First-principles data

HgTlAs3O6 (No. 146) / vdW-DF / cell volume V (hexagonal axes, 33 atoms) 676.6 Å³
LaScAs2Te2 (Pmn21) / DFT (PBEsol) / cell volume V 294.5 Å³ / number of formula units Z 2 / volume per atom 24.54 Å³
Ta2MoN3 (P3) / MACE-MPA-0 (machine-learned potential) / cell volume V (Z = 2) 133.5 Å³
hexagonal close-packed Re / DFT (PBEsol) / cell volume V 29.11 Å³ / number of atoms in the cell 2 / volume per atom 14.56 Å³
Ti2Mo (No. 69) / DFT (PBEsol) / cell volume V 191.5 Å³ / number of atoms in the cell 12 / volume per atom 15.95 Å³
Rb2K2MgP2 (R-3m) / PBEsol+D3 / cell volume V (hexagonal axes, 21 atoms) 772.4 Å³
PtCoFe6 (No. 166) / PET-OMat-S (machine-learned potential) / cell volume V (hexagonal axes) 295.2 Å³ / number of atoms in the cell 24 / volume per atom 12.30 Å³
Ge2AsSeCl3 (No. 6) / r2SCAN meta-GGA / cell volume V (7 atoms) 212.3 Å³
RbMn3Co2In6 (No. 191) / r2SCAN meta-GGA / cell volume V 253.8 Å³ / number of formula units Z 1 / volume per atom 21.15 Å³
PbHg4Te5 (No. 119) / PET-OMat-S (machine-learned potential) / cell volume V (20 atoms) 784.6 Å³
SiI3 (No. 12) / DFT-LDA / cell volume V 613.7 Å³ / number of atoms in the cell 16
CdZnO2 (Pna21) / MACE-MPA-0+D3(BJ) (machine-learned potential) / cell volume V (16 atoms) 226.8 Å³ / volume per atom 14.17 Å³
La2Zn4AlSi3 (No. 115) / r2SCAN meta-GGA / cell volume V 188.6 Å³ / number of formula units Z 1 / volume per atom 18.86 Å³
ZnAlAsTe (No. 160) / r2SCAN+rVV10 / cell volume V (hexagonal axes, Z = 3) 302.8 Å³ / volume per atom 25.23 Å³
Cd5ZnO6 (No. 164) / PBEsol+D3 / cell volume V (Z = 1) 147.2 Å³
Cd(SeCN)2 (No. 14) / r2SCAN meta-GGA / cell volume V (Z = 2) 294.4 Å³